Simulation summary

crystal; symmetry; theory; remark; formation energy per atom [eV/atom]
Ta2Co3Cu; R-3m; DFT (r2SCAN); doubtful: a missing or small moment may come from starting with too little spin, or none; 0.0